DFT results

## intermetallic Ba2Rh9In7 (space group P6/mmm)
r2SCAN meta-GGA results
cell volume V (18 atoms): 371.3 Å³